When I-42d CdSiAs2(110) on I-42d AgInS2(110), fit 3 is calculated with HSE06 (remark: this method missed its lab check), the VBM of CdSiAs₂ relative to AgInS₂ is 0.59 eV and the CBM of CdSiAs₂ relative to AgInS₂ is 0.59 eV.